First-principles data

Q: What does r2SCAN+U give for Mn3Si2O(PO4)6 (space group P-31c)?
A: The D_calc is 2.93 g/cc and the energy relative to competing phases is 1 meV/atom.

Task: estimate the DFT (r2SCAN) result for CePtZn (space group Pnma).
Answer: D_calc 10.77 g/cc, energy relative to competing phases -47 meV/atom, cohesion energy 4.65 eV per atom and total DOS at the Fermi energy 1.42 per eV per atom

Task: estimate the r2SCAN+rVV10 result for BiIn2S4 (space group P4/nnc).
Answer: D_calc 4.98 g/cc, energy relative to competing phases 41 meV/atom and cohesion energy 3.50 eV per atom

Task: estimate the r2SCAN+rVV10 result for CuSe (copper monoselenide) (space group P4/nmm).
Answer: D_calc 6.28 g/cc, cohesion energy 3.54 eV per atom and total DOS at the Fermi energy 0.677 per eV per atom
As measured, CuSe (P63/mmc) has a density of 5.99 g/cm³ (298 K) and a cohesive energy of 603 kJ/mol (heats of formation).

Q: What does r2SCAN+rVV10 give for Ca2SnI3 (space group P-3m1)?
A: The D_calc is 4.23 g/cc, the energy relative to competing phases is 4 meV/atom and the cohesion energy is 3.57 eV per atom.

Q: What does DFT (r2SCAN) give for NaLiIn2Se4 (space group I-4)?
A: The D_calc is 4.176 g/cc, the mean distance to the closest neighbouring atom is 2.625 Å, the unit cell dimension a is 6.316 Å, the unit-cell edge length c is 11.47 Å and the average nearest-neighbor distance at the 4-coordinate In site is 2.599 Å.

Q: What does hybrid DFT (HSE06) give for Li2RaGeTe4 (space group I-42m)?
A: The D_calc is 5.133 g/cc, the mean distance to the closest neighbouring atom is 2.783 Å, the unit cell dimension a is 7.616 Å, the unit-cell edge length c is 9.180 Å and the mean separation ⟨d⟩ between tellurium and its 3 closest neighbors is 2.773 Å.

Q: What does optB86b-vdW give for Ga2GeSi2Te3 (space group P-3m1)?
A: The D_calc is 4.96 g/cc and the energy relative to competing phases is 27 meV/atom.

Task: estimate the DFT (r2SCAN) result for CuIrO2 (space group P63/mmc).
Answer: D_calc 9.78 g/cc and cohesion energy 4.74 eV per atom

Task: estimate the DFT (r2SCAN) result for La3Fe2Ge7 (space group Cmmm).
Answer: D_calc 6.94 g/cc

Q: What does DFT (r2SCAN) give for Fe7Ni9 (space group I4/mmm) (remark: not the ground state; doubtful)?
A: The D_calc is 8.575 g/cc, the mean distance to the closest neighbouring atom is 2.462 Å, the unit cell dimension a is 7.297 Å, the unit-cell edge length c is 6.685 Å and the average nearest-neighbor distance at the 12-coordinate Ni site is 2.509 Å.

Task: estimate the DFT (r2SCAN) result for Nb3In6Si (space group Cm).
Answer: D_calc 7.37 g/cc, energy relative to competing phases 100 meV/atom, cohesion energy 4.00 eV per atom and total DOS at the Fermi energy 0.51 per eV per atom

Task: estimate the r2SCAN+U result for Li4BiNiO6 (space group C2).
Answer: D_calc 5.71 g/cc and spin-orbit-corrected formation energy per atom -1.626 eV per atom

Q: What does r2SCAN+rVV10 give for AlGeSe (space group P63mc)?
A: The D_calc is 4.09 g/cc, the energy relative to competing phases is 12 meV/atom and the cohesion energy is 4.08 eV per atom.

Q: What does hybrid DFT (HSE06) give for BaZrN2O8 (space group P-3m1)?
A: The D_calc is 3.952 g/cc, the mean distance to the closest neighbouring atom is 1.534 Å, the unit cell dimension a is 4.945 Å, the unit-cell edge length c is 7.629 Å and the average nearest-neighbor distance at the 4-coordinate N site is 1.348 Å.

Q: What does r2SCAN+rVV10 give for Sr2AuIn3 (space group Cm)?
A: The D_calc is 7.19 g/cc, the energy relative to competing phases is 21 meV/atom, the cohesion energy is 3.26 eV per atom and the total DOS at the Fermi energy is 0.48 per eV per atom.

Task: estimate the DFT (r2SCAN) result for Sr2PtHfO6 (space group P21/c) (spin-unpolarized).
Answer: D_calc 8.27 g/cc and cohesion energy 5.97 eV per atom

Task: estimate the r2SCAN+D4 result for La3GeTe2 (space group Immm).
Answer: D_calc 6.24 g/cc, energy relative to competing phases 14 meV/atom and total DOS at the Fermi energy 0.37 per eV per atom

Q: What does a learned potential give for amorphous Si81Ta14Ti5 oxide?
A: The mass density ρ_m is 2.905 g/cc, the number density (ρ_N) is 64.301 atoms/nm³ and the mean cation coordination number is 4.163.

Task: estimate the r2SCAN+rVV10 result for amorphous Hf69Si23Y8 oxide (remark: a learned potential made the glass).
Answer: material density 7.512 g/cc, Young modulus 115.433 GPa, mean cation coordination number 5.790, average bond length 2.043 Å and formation energy E_f -3.548 eV per atom

Q: What does r2SCAN+rVV10 give for amorphous Al58Si42 oxynitride with 37% N (remark: a learned potential made the glass)?
A: The material density is 2.986 g/cc, the Young modulus is 162.529 GPa, the mean cation coordination number is 4.205, the average bond length is 1.782 Å and the formation energy E_f is -2.339 eV per atom.

Task: estimate the DFT (r2SCAN) result for Ca3Lu2CrFe4C10 (space group Amm2).
Answer: D_calc 5.76 g/cc, energy relative to competing phases 97 meV/atom, cohesion energy 5.80 eV per atom and total DOS at the Fermi energy 0.26 per eV per atom

Task: estimate the r2SCAN+rVV10 result for amorphous HfZrLaOx (Hf:Zr:La = 66:26:8) (remark: a learned potential made the glass).
Answer: material density 8.115 g/cc, Young modulus 148.199 GPa, mean cation coordination number 6.450, average bond length 2.145 Å and formation energy E_f -3.729 eV per atom

Q: What does r2SCAN+rVV10 give for amorphous ZrSrHfOx (Zr:Sr:Hf = 71:20:9) (remark: a learned potential made the glass)?
A: The material density is 5.479 g/cc, the Young modulus is 113.706 GPa, the mean cation coordination number is 6.384, the average bond length is 2.218 Å and the formation energy E_f is -3.616 eV per atom.